First-principles data

Task: estimate the r2SCAN + spin-orbit coupling result for holes in Ba$_{5}$Sb$_{2}$O$_{2}$ (space group P4/mmm) (remark: The undoped crystal's own electrons and holes change the coefficient by 10 μV/K or more up to 10¹⁸ per cm³ at 600 K and up to 10¹⁹ at 900 K, and the second set's often at heavier doping and lower temperature too. Those values hang on the gap, and on giving electrons and holes the same relaxation time. r2SCAN usually makes a gap too narrow. HSE06 gives these bands a gap of 0.68 eV).
Answer: Seebeck coefficient at 900 K (doping 1e+18 per cm³) 88 μV/K, Seebeck coefficient at 900 K (doping 1e+19 per cm³) 314 μV/K, Seebeck coefficient at 900 K (doping 1e+20 per cm³) 178 μV/K and Seebeck coefficient at 900 K (doping 1e+21 per cm³) 71 μV/K

Q: What does DFT-r2SCAN give for a self-localized hole in θ-alumina (space group C2/m)?
A: The trapping energy is 0.68 eV, the level above valence band is 2.07 eV and the distortion energy is 1.39 eV.

Q: What does DFT-HSE06 give for ordered Ba$_{0.25}$Sr$_{0.5}$Ca$_{0.25}$Te (space group P2/m)?
A: The computed least direct gap is 2.33 eV, the computed band gap with spin-orbit coupling is 2.03 eV and the computed least direct gap with spin-orbit coupling is 2.03 eV.

Task: estimate the DFT-r2SCAN result for epsilon-vanadyl phosphate (space group Cc) (for T = 600 K).
Answer: frequency below which heat is carried in 100 nm grains (50%) 86 cm-1 and frequency below which heat is carried in 100 nm grains (90%) 407 cm-1

Task: estimate the DFT-r2SCAN result for Rh$_{2}$Au$_{2}$Hg$_{2}$Cd$_{3}$ (space group Cmmm).
Answer: energy of formation -0.09 eV per atom

Task: estimate the DFT-r2SCAN result for Sr3Mg2RuO3 (space group P4/nmm).
Answer: volume 17.0 Å³ per atom

Q: What does DFT-r2SCAN give for Sr$_{3}$Cu$_{2}$P$_{4}$ (space group C2/m)?
A: The states at the Fermi level is 0.12 per eV per atom.

Q: What does DFT-r2SCAN give for LiSr$_{4}$B$_{3}$N$_{6}$ (space group Im-3m)?
A: The electron Frohlich coupling is 3.66, the electron polaron binding is 120 meV, the electron polaron mass is 0.88 m_e, the hole Frohlich coupling is 5.30, the hole polaron binding is 178 meV and the hole polaron mass is 3.9 m_e.

Task: estimate the MACE-MPA-0 (machine-learned potential) result for BaSrZn2O2S2 (space group P3m1).
Answer: bulk modulus 56 GPa

Task: estimate the r2SCAN shifted to the HSE06 gap result for La$_{3}$YbO$_{4}$Se$_{3}$ (space group Amm2).
Answer: refractive index at long wavelengths 2.63, electronic permittivity 6.91, refractive index at 589 nm 1.81, birefringence at long wavelengths 0.702, birefringence at 589 nm 0.347 and onset of direct absorption at 1 per μm 1.78 eV

Q: What does DFT-r2SCAN give for ZnGa$_{5}$ (space group P4/mmm)?
A: The unscreened plasma energy of free electrons is 11.12 eV, the least unscreened plasma energy over polarisations is 10.37 eV, the lowest plasmon is 13.65 eV, the plasmonic quality −ε1/ε2 at 633 nm is 3.4, the sunlight absorbed by an opaque piece is 7 % and the daylight through a 10 nm film is 8 %.

Q: What does OFR2 give for the ordered Zr$_{0.5}$Ti$_{0.5}$Si$_{2}$(010) surface (space group P-1) (10.0 Å thick)?
A: The density of states within about 0.2 eV of the Fermi level is 0.507 states/eV per atom.

Task: estimate the DFT-r2SCAN result for ordered Sn$_{0.25}$Ge$_{0.75}$ (space group P-4m2) (for T = 300 K).
Answer: frequency below which heat is carried (50%) 46 cm-1 and frequency below which heat is carried (90%) 108 cm-1

Q: What does r2SCAN+rVV10 give for amorphous silicon phosphorus potassium oxide (Si$_{0.67}$P$_{0.28}$K$_{0.05}$O$_{2.065}$) (remark: a learned potential made the glass; the cells have voids; this method failed its lab check; its conductivities tend to be low)?
A: The Allen-Feldman thermal conductivity (600 K) is 0.930 W/(m K).

Q: What does DFT-r2SCAN give for Zr$_{6}$RuTe$_{2}$ (space group P-62m)?
A: The interband ε2 (0.5 eV) is 44, the interband ε2 (0.75 eV) is 41, the interband ε2 (1 eV) is 36, the interband ε2 (1.25 eV) is 35, the interband ε2 (1.5 eV) is 31 and the interband ε2 (2 eV) is 23.

Task: estimate the r2SCAN with HSE06 band edges result for F on the S site in wurtz-stannite Cu$_{2}$MgSiS$_{4}$ (crystallographic site 2a located at 0, 0.36, 0.89).
Answer: transition level above valence band (+1/-1) 1.72 eV and transition level below conduction band (+1/-1) 1.35 eV